[vdW-DF-cx] ThBi3Te (space group No. 129): volume of the conventional unit cell (10 atoms) = 318.0 Å³